K2SrSiO4 in I-42m; SevenNet-l3i5 (machine-learned potential); lowest optical-branch frequency at the BZ center (negative for an imaginary mode) 36.89 cm^-1